Calculations on half-Heusler LiPZn with hybrid DFT (HSE06) yield a volume of the unit cell of 188.3 Å³ and a number of atoms in the cell of 12.

With PET-OMat-S (machine-learned potential), we obtain for AuCu$_5$Sn$_6$ [P$\bar{3}$1m] a cell volume V of 243.0 Å³, a number of formula units Z of 1 and a volume per atom of 20.25 Å³.

Calculations on CuS [P63mc] with PET-OMat-S (machine-learned potential) yield a cell volume V of 282.0 Å³ and a number of atoms in the cell of 16.

Calculations on As$_2$AuNa$_5$ [R$\bar{3}$m] with DFT (PBEsol) yield a unit cell volume (hexagonal axes, Z = 3) of 556.0 Å³.

Calculations on Nb$_3$O$_{10}$V [Pm] with rev-vdW-DF2 yield a conventional cell volume of 174.8 Å³ and a number of atoms in the cell of 14.

Calculations on 2H-AlCuO$_2$ [P6$_3$/mmc] with DFT (PBEsol) yield a volume of the unit cell of 79.41 Å³, a number of atoms in the cell of 8 and a volume per atom of 9.927 Å³.

With MACE-MPA-0 (machine-learned potential), we obtain for CdCl$_3$K [Pm$\bar{3}$m] a volume of the conventional unit cell (Z = 1) of 146.2 Å³.

With hybrid DFT (HSE06), we obtain for GaO$_4$Ta [Pnc2] a cell volume V of 127.5 Å³ and a number of atoms in the cell of 12.

With vdW-DF3-opt2, we obtain for Cr$_2$NiO$_4$ [Fd$\bar{3}$m] a cell volume V of 561.7 Å³ and a number of atoms in the cell of 56.

With r2SCANh, we obtain for PrNi5 [P6/mmm] a unit cell volume (Z = 1) of 83.16 Å³.

With r2SCAN+U, we obtain for Li$_2$O$_5$SiV [P4/nmm] a conventional cell volume of 179.1 Å³ and a number of atoms in the cell of 18.

Calculations on AgNaO$_2$ [Pnma] with r2SCAN+rVV10 yield a volume of the conventional unit cell (16 atoms) of 202.2 Å³.